First-principles data

- NbReMo2Se8 (space group Pmm2): r²SCAN+D3(BJ) conventional cell volume 245.9 Å³, number of atoms in the cell 12